DFT results

Q: What does r2SCAN+rVV10 give for Co3Se4 (C2/m)?
A: The D_calc is 7.05 g cm⁻³, the formation energy with respect to competing phases is 25 meV atom⁻¹, the cohesive energy Ec is 4.00 eV atom⁻¹ and the DOS at the Fermi level is 0.13 per eV per atom.
In experiments on Co3Se4 (bornhardtite, Fd-3m), the density is 6.166 g/cm³ (calculated from X-ray cell).